HSE06 run on Nb3Mo3PbGe (niobium molybdenum lead germanide) [R3, #146], +1% uniaxial strain along [0001] finished: calculated VBM–CBM gap = 0.00 eV